Calculated properties

| Formula | Symmetry | Theory | Result |
|---|---|---|---|
| YMgPd intermetallic | P-62m | r²SCAN | plasma energy (a) 2.8 eV; plasma energy (c) 4.2 eV |
| strontium rhodium boride (Sr2Rh5B4) | Fmmm | r²SCAN | plasma energy 3.3 eV; root mean square Fermi speed 0.38 ×10⁶ m/s; states of both spins at Fermi level 0.43 per eV per atom; electron phonon coupling lambda 0.65; transport electron phonon coupling 0.53; phonon energy below which half of the transport coupling lies 23 meV |
| SrAu4Cd2 intermetallic | I4/mmm | PBEsol+SOC | plasma energy (a) 5.0 eV; plasma energy (c) 4.5 eV |
| terbium tin germanide (TbSnGe) | Cmcm | r²SCAN | plasma energy (a) 5.5 eV; plasma energy (b) 3.2 eV; plasma energy (c) 6.5 eV |